First-principles data

formula & space group & method & result \\
\hline
Ta4Nb3Mo & P4/mmm & DFT (r2SCAN) & wavelength of the dip in reflectivity 550 nm; reflectance at the dip 47 % \\
Tl$_2$Cr$_2$SnS$_6$ & P$\bar{3}$1m & r²SCAN shifted to the HSE06 gap & calculated onset energy in excess of the band gap E$_g$ 0.70 eV; threshold energy for direct absorption of 10 per micrometer 2.51 eV; α at 589 nm (direct transitions only) 5.3 per μm; theoretical maximum power conversion efficiency of a 0.5 μm thick solar cell from direct absorption 13.8 % \\